copper gallium fluoride Cu<sub>3</sub>GaF<sub>8</sub> (C2, #5) by r2SCAN → unit cell volume 308.9 Å³, number of formula units Z 2, volume per atom 12.87 Å³
SrHg(SCN)<sub>4</sub> (I222, #23) by r2SCAN → unit cell volume (Z = 2) 614.0 Å³, volume per atom 21.93 Å³
B<sub>5</sub>N<sub>2</sub>PAs<sub>2</sub> (R3m, #160) by HSEsol → unit cell volume (hexagonal axes) 296.8 Å³, number of formula units Z 3, volume per atom 9.892 Å³
β-elemental tin by LDA → unit cell volume 106.9 Å³, number of atoms in the cell 4, volume per atom 26.72 Å³
rhombohedral Sb (R-3m) by PET-OMAD-S (machine-learned potential) → unit cell volume (hexagonal axes) 178.6 Å³, number of atoms in the cell 6, volume per atom 29.76 Å³
Sr<sub>2</sub>SnS<sub>3</sub>F<sub>2</sub> (Pnma, #62) by RPBE → unit cell volume 732.8 Å³, number of atoms in the cell 32
nickel cobalt oxide Ni<sub>4</sub>CoO<sub>8</sub> (R-3m, #166) by r2SCAN+U → unit cell volume (hexagonal axes, 39 atoms) 406.0 Å³, volume per atom 10.41 Å³
potassium magnesium indium bromide K<sub>3</sub>MgIn<sub>3</sub>Br<sub>8</sub> (R-3m, #166) by r2SCAN+rVV10 → unit cell volume (hexagonal axes, 45 atoms) 1635 Å³, volume per atom 36.33 Å³
rubidium silver telluride RbAgTe (Pmma, #51) by r2SCAN+rVV10 → unit cell volume (Z = 2) 216.7 Å³
lead zinc telluride Pb<sub>4</sub>ZnTe<sub>5</sub> (C2/m, #12) by r2SCAN → unit cell volume (Z = 2) 658.3 Å³
Au<sub>3</sub>TaSSe<sub>3</sub> (R3m, #160) by r2SCAN → unit cell volume (hexagonal axes) 660.7 Å³, number of atoms in the cell 24
SbAsTe<sub>3</sub> (P2<sub>1</sub>/m, #11) by r2SCAN → unit cell volume (Z = 2) 328.5 Å³